DFT results

PdHf₂Sb₃ (space group P-4m2), isolated Mn solute atom / r2SCAN (remark: it replaces Pd; with a chemical potential of -1.09 eV for the replaced atom) / solution energy relative to the elemental solute: -0.17 eV
B2 RuAl (space group Pm-3m), dilute Fe solute / r2SCAN (remark: it replaces Al; with a chemical potential of -1.42 eV for the replaced atom) / solution energy relative to the elemental solute: -0.11 eV
antiperovskite InSc₃N, dilute O_N defect / r2SCAN (remark: with a chemical potential of -4.83 eV for the replaced atom) / solution energy relative to the elemental solute: -6.65 eV
Heusler SnNi₂Mg, isolated Pd solute atom / r2SCAN (remark: it replaces Ni; with a chemical potential of -0.03 eV for the replaced atom) / solution energy relative to the elemental solute: -0.73 eV
rock-salt VN (space group Fm-3m), dilute Au solute / r2SCAN (remark: it replaces N; with a chemical potential of -1.58 eV for the replaced atom) / solution energy relative to the elemental solute: 4.96 eV
L12-ordered Pt₃Co, isolated Nb solute atom / r2SCAN (remark: it replaces Co; with a chemical potential of -0.44 eV for the replaced atom) / solution energy relative to the elemental solute: -2.86 eV